Simulation summary

Q: What does r2SCAN meta-GGA give for thulium nickel germanide (TmNi2Ge2) [I4/mmm, tetragonal]?
A: The volume is 15.5 Å³/atom.

Q: What does r2SCAN+rVV10 with HSE06 band edges give for Se_i in magnesium zinc selenide (MgZnSe2) [Cm, monoclinic] (in the growth that favours it most)?
A: The formation energy with Fermi level at valence band top (charge +3) is 1.61 eV, the formation energy with Fermi level at valence band top (charge +2) is 1.20 eV, the formation energy with Fermi level at valence band top (charge +1) is 1.40 eV, the formation energy with Fermi level at valence band top (charge 0) is 1.70 eV, the formation energy with Fermi level at valence band top (charge -1) is 4.64 eV and the formation energy with Fermi level at valence band top (charge -2) is 7.29 eV.

Q: What does v2-sregTM give for C6H4BCl3N2S [C2/m]?
A: The calculated smallest direct gap is 2.105 eV.

Q: What does r2SCAN+rVV10 give for Bi substituting for Se (site 1 of 4) in W2CrSe4Te2 [P3m1] (1 in 16)?
A: The lattice constant a is 3.386 Å, the lattice constant c is 21.06 Å and the mean distance from the doped site to its 3 nearest neighbours is 2.847 Å.

Q: What does r2SCAN+D3(BJ) give for CsZnAs [C2/m]?
A: The lowest optical phonon at the zone centre (negative if imaginary) is 35.87 cm⁻¹, the mean electronic relative permittivity is 6.405 and the long-wavelength refractive index (mean over directions) is 2.531.

Q: What does r2SCAN meta-GGA give for La4Rh2Ag5 intermetallic [P2/m, monoclinic]?
A: The electrons per atom (filled shells, Ag 4d) is 9.8 and the band centre from the Fermi level (filled shells, Ag 4d) is -4.98 eV.

Q: What does r2SCAN meta-GGA give for BiCuTeO6 [Pc, monoclinic]?
A: The sizes of spin moments (with spin-orbit coupling, Cu) is 0.68 μB.

Q: What does r2SCAN with HSE06 band edges give for V_O in P4ON6 [Pnnm, orthorhombic] (in equilibrium with the phases into which the crystal would decompose) (remark: further charges may be stable)?
A: The formation energy with Fermi level in mid gap is 1.47 eV.